Simulation summary

According to DFT (r2SCAN), MoAuN (P-3) has a volume of the conventional unit cell (72 atoms) of 930.2 Å³ and a volume per atom of 12.92 Å³.